compound & space group & method & result & observed \\
\hline
Li4RhH5 & I4/mmm & r2SCAN meta-GGA & ρ 2.73 g cm⁻³; formation energy ΔEcp relative to the most competing phases 75 meV per atom; atomisation energy per atom 2.74 eV per atom; electronic density of states at the Fermi level N(EF) 0.14 per eV per atom & Li4RhH5 (orthorhombic, Cmcm): density 2.895 g/cm³ (single crystal, X-ray density from unit cell, single-crystal X-ray diffraction) \\
T′-Nd2CuO4 & I4/mmm & r2SCAN meta-GGA & ρ 7.23 g cm⁻³; formation energy ΔEcp relative to the most competing phases -19 meV per atom & density 7.3 g/cm³ (tetragonal) \\
Mo3N4Te7I4 & P1, No. 1 & r²SCAN+rVV10 & ρ 4.94 g cm⁻³; atomisation energy per atom 3.52 eV per atom & - \\
TiNbS2 & P-6m2 & r2SCAN meta-GGA & ρ 5.59 g cm⁻³; formation energy ΔEcp relative to the most competing phases 32 meV per atom; atomisation energy per atom 5.62 eV per atom; electronic density of states at the Fermi level N(EF) 0.59 per eV per atom & - \\
Nb3Co4Al5 & Pm & DFT (PBEsol) & ρ 6.561 g cm⁻³; mean nearest-neighbour distance 2.585 angstrom; a-axis length 5.362 angstrom; b-axis length 3.774 angstrom; unit-cell parameter c 8.552 angstrom; β angle of the conventional unit cell 108.3 degrees & - \\
Mg2Zn2Mo5N9 & P-6m2, No. 187 & r2SCAN meta-GGA & ρ 7.42 g cm⁻³; atomisation energy per atom 5.01 eV per atom; electronic density of states at the Fermi level N(EF) 0.136 per eV per atom & - \\
CaB2S4 & R3c, No. 161 & r2SCAN meta-GGA & ρ 2.18 g cm⁻³; formation energy ΔEcp relative to the most competing phases 43 meV per atom; atomisation energy per atom 4.77 eV per atom & - \\
KVOF3 & Cmc21 & r2SCAN meta-GGA & ρ 3.08 g cm⁻³; formation energy ΔEcp relative to the most competing phases 20 meV per atom; atomisation energy per atom 4.90 eV per atom & - \\